Simulation summary

According to r2SCAN, YAgOS (R-3m) has a conventional cell volume (hexagonal axes) of 417.4 Å³ and a number of atoms in the cell of 24. At the r2SCAN+rVV10 level, Rb2VS3 (C2/m) shows a volume of the unit cell of 707.3 Å³, a number of formula units Z of 4 and a volume per atom of 29.47 Å³.